Computed values

Formula, Symmetry, Case, Functional, Wavenumber below which modes carry 50% of the heat in a polycrystal with 100 nm grains [cm^-1], Wavenumber below which modes carry 90% of the heat in a polycrystal with 100 nm grains [cm^-1]
Ag2GaS3, Cc, at 300 K, r²SCAN, 29, 87
Zn2SnSiP4, I-4, at 300 K, r²SCAN, 69, 130
CrTeS, P3m1, temperature: 600 K, r²SCAN+rVV10, 51, 88
CuGa3As2Se2, P-4m2, at 300 K, r²SCAN, 68, 115